DFT-r2SCAN predicts that monoclinic AgAs2 (P21/c) has a cohesive energy of 2.84 eV/atom and a density of 6.24 g/cm³.
PBEsol+DMFT gives Sn_{Bi} in orthorhombic bismuth chromite (on 1 of 8 sublattice sites) (remark: not the ground state) a largest lasting moment of a d shell in the paramagnet of 2.899 μB and a largest instantaneous moment of a d shell of 3.042 μB.
r²SCAN with spin–orbit coupling predicts that mobile electrons in monoclinic CrLa2O6 (C2/c) (remark: The electrons are so heavy that they may hop rather than move in bands, which the calculation assumes) has a Seebeck coefficient at 600 K (doping 1e+18 per cm³) of -875 μV/K, a Seebeck coefficient at 600 K (doping 1e+19 per cm³) of -677 μV/K, a Seebeck coefficient at 600 K (doping 1e+20 per cm³) of -479 μV/K and a Seebeck coefficient at 600 K (doping 1e+21 per cm³) of -281 μV/K.
DFT-r2SCAN predicts that monoclinic PZnZr2 (P21/m) has an energy of formation of -0.97 eV per atom.
HSE06 with spin–orbit coupling predicts that valence-band holes in ferroelectric orthorhombic hafnium dioxide has a Seebeck coefficient at 600 K (doping 1e+18 per cm³) of 762 μV/K, a Seebeck coefficient at 600 K (doping 1e+19 per cm³) of 564 μV/K, a Seebeck coefficient at 600 K (doping 1e+20 per cm³) of 369 μV/K and a Seebeck coefficient at 600 K (doping 1e+21 per cm³) of 194 μV/K.
DFT-r2SCAN gives tetragonal AlAs4NSb4 (I-4) (constrained to the Sb4GaNAs4 lattice) a lowest optical phonon at the zone centre (negative if imaginary) of 59.08 cm⁻¹.
DFT-r2SCAN gives the Mössbauer signal from 119Sn nuclei in monoclinic BaIn2Sn8 (C2/m) a mean isomer shift against CaSnO3 or SnO2 of 2.56 mm/s.
DFT-r2SCAN gives tetragonal Mg3SnZn2 (P4/mmm) a states at the Fermi level of 0.35 per eV per atom.
DFT-r2SCAN gives Os2GeSi (P21) a density of 14.14 g/cm³, an energy above competing phases of 99 meV/atom and a cohesive energy of 6.27 eV/atom.
DFT-HSE06 gives orthorhombic C7H6NNaO3S2 (P212121) a computed band gap of 3.50 eV.
PET-OMat-S (machine-learned potential) gives neutral V_{Mn} in tetragonal MnNi2Pd (P4/mmm) (pure-element reservoirs, 32-atom supercell) a defect formation energy of 2.11 eV.
r²SCAN+rVV10 gives Fm-3m Al(100) on Cmcm Ta3N5(023) (remark: this method failed a lab check: work of separation) a work of separation of 1.48 J/m².
r²SCAN+rVV10 gives Fr2Cu2TiS4 (P42/mcm) an electrons per atom (filled shells, Cu 3d) of 9.7, a band centre from the valence band top (filled shells, Cu 3d) of -1.74 eV, an electrons per atom (filled shells, Ti 3d) of 2.8, a band centre from the valence band top (filled shells, Ti 3d) of -2.58 eV, an electrons per atom (filled shells, S 3p) of 4.9 and a band centre from the valence band top (filled shells, S 3p) of -2.90 eV.
DFT-HSE06 predicts that a (11-20)-oriented film of Cu2PdY4Zn (around 7 Å thick, {110} surface in the parent cubic setting) has a work function of 3.27 eV.
r²SCAN+rVV10 predicts that monoclinic Bi4HfZr (P2/m) has a unscreened plasma energy of free electrons of 5.25 eV, a least unscreened plasma energy over polarisations of 1.59 eV, a lowest plasmon of 15.63 eV, a plasmonic quality −ε1/ε2 at 633 nm of 0.13, a sunlight absorbed by an opaque piece of 43 % and a daylight through a 10 nm film of 19 %.
DFT-r2SCAN gives rhombohedral B4BiPSb2 (R3m) a volume of 17.1 Å³ per atom.
DFT-r2SCAN predicts that cubic InRhSn (F-43m) (remark: metallic, and in good metals electrons carry most of the heat) has a bulk over shear modulus of 3.18, a longitudinal sound speed of 4.26 km/s, a transverse sound speed of 2.01 km/s, a mean sound speed of 2.26 km/s, a Debye temperature of 244 K and a minimum lattice thermal conductivity of 0.60 W/(m K).
DFT-r2SCAN gives tetragonal AgCuHgS4Sn (I-4) (+0.75% (001) biaxial strain) a strain normal to the (001) plane of -1.111 %.
DD-RSH-CAM gives Al_{Sn} in CdI2-type tin(IV) selenide a transition level above valence band (+1/-1) of 0.57 eV and a transition level below conduction band (+1/-1) of 0.87 eV.
r²SCAN+rVV10 shifted to the HSE06 gap predicts that C11H17CoNO7S2 (C2/c) has a refractive index at 589 nm (at 42° from c) of 1.55, a refractive index at 589 nm (at 28° from a) of 1.76 and a refractive index at 589 nm (along b) of 1.78.
r²SCAN+rVV10 gives C2H8N2S2Zn2 (Pbca) an electrons per atom (filled shells, N 2p) of 4.1, a band centre from the valence band top (filled shells, N 2p) of -5.90 eV, an electrons per atom (filled shells, H 1s) of 0.6, a band centre from the valence band top (filled shells, H 1s) of -6.41 eV, an electrons per atom (filled shells, Zn 3d) of 10 and a band centre from the valence band top (filled shells, Zn 3d) of -5.47 eV.
r²SCAN+rVV10 with HSE06 band edges predicts that V_{Ba} in orthorhombic Ba2GaTe5Y (Cmc21) (4a position (0, 0.13, 0.36), optimal growth conditions for forming this defect) (remark: further charges may be stable) has a formation energy with Fermi level in mid gap of 1.75 eV.
r²SCAN+rVV10 gives monoclinic CeNa2Sc2Se6 (C2/m) an energy of formation of -1.81 eV per atom.
DFT-r2SCAN predicts that Ba3ZnTiWO9 (P63mc) has a refractive indices for light polarised (across c) of 2.080 and a refractive indices for light polarised (along c) of 2.105.